Computed values

When CaZn in Cmcm is calculated with r²SCAN, the average linear thermal expansion coefficient at 100 K is 16.0 10⁻⁶/K, the average linear thermal expansion coefficient at 200 K is 19.6 10⁻⁶/K, the average linear thermal expansion coefficient at 300 K is 20.0 10⁻⁶/K and the average linear thermal expansion coefficient at 400 K is 21.0 10⁻⁶/K. When nickel orthotellurate in R3 is calculated with r2SCAN+U, the average linear thermal expansion coefficient at 100 K is 2.7 10⁻⁶/K, the average linear thermal expansion coefficient at 200 K is 5.8 10⁻⁶/K, the average linear thermal expansion coefficient at 300 K is 7.5 10⁻⁶/K, the average linear thermal expansion coefficient at 400 K is 8.4 10⁻⁶/K, the average linear thermal expansion coefficient at 500 K is 8.9 10⁻⁶/K and the average linear thermal expansion coefficient at 700 K is 9.3 10⁻⁶/K. We ran r²SCAN on Al2 C1 Nb3 in P4132 and found that its average linear thermal expansion coefficient at 100 K is 2.9 10⁻⁶/K, its average linear thermal expansion coefficient at 200 K is 5.3 10⁻⁶/K, its average linear thermal expansion coefficient at 300 K is 6.3 10⁻⁶/K, its average linear thermal expansion coefficient at 400 K is 6.8 10⁻⁶/K, its average linear thermal expansion coefficient at 500 K is 7.1 10⁻⁶/K and its average linear thermal expansion coefficient at 700 K is 7.3 10⁻⁶/K. When gallium nitride is calculated with r²SCAN, the average linear thermal expansion coefficient at 100 K is 0.8 10⁻⁶/K, the average linear thermal expansion coefficient at 200 K is 2.5 10⁻⁶/K, the average linear thermal expansion coefficient at 300 K is 3.9 10⁻⁶/K, the average linear thermal expansion coefficient at 400 K is 4.7 10⁻⁶/K, the average linear thermal expansion coefficient at 500 K is 5.2 10⁻⁶/K and the average linear thermal expansion coefficient at 700 K is 5.7 10⁻⁶/K. In experiments on it, the linear thermal expansion coefficient is 5.59 10⁻⁶/K (hexagonal, used for in-plane mismatch). We ran r²SCAN on Ta2GaC MAX phase and found that its average linear thermal expansion coefficient at 1000 K is 7.9 10⁻⁶/K and its average linear thermal expansion coefficient at 1300 K is 8.1 10⁻⁶/K. We ran r2SCAN+U on Ga4 O9 V2 in P-3c1 and found that its average linear thermal expansion coefficient at 100 K is 2.0 10⁻⁶/K, its average linear thermal expansion coefficient at 200 K is 5.0 10⁻⁶/K, its average linear thermal expansion coefficient at 300 K is 6.6 10⁻⁶/K, its average linear thermal expansion coefficient at 400 K is 7.5 10⁻⁶/K, its average linear thermal expansion coefficient at 500 K is 7.9 10⁻⁶/K and its average linear thermal expansion coefficient at 700 K is 8.4 10⁻⁶/K. We ran r2SCAN+rVV10 on cinnabar-type HgSe in P3221 and found that its average linear thermal expansion coefficient at 100 K is 18.3 10⁻⁶/K, its average linear thermal expansion coefficient at 200 K is 18.7 10⁻⁶/K, its average linear thermal expansion coefficient at 300 K is 18.7 10⁻⁶/K, its average linear thermal expansion coefficient at 400 K is 18.7 10⁻⁶/K, its average linear thermal expansion coefficient at 500 K is 18.7 10⁻⁶/K and its average linear thermal expansion coefficient at 700 K is 18.7 10⁻⁶/K. In the lab, HgSe (sphalerite, F-43m) shows a linear thermal expansion coefficient of 5.46 10⁻⁶/K (300 K). We ran r²SCAN on trinickel phosphide in I-4 and found that its average linear thermal expansion coefficient at 1000 K is 13.2 10⁻⁶/K and its average linear thermal expansion coefficient at 1300 K is 13.4 10⁻⁶/K.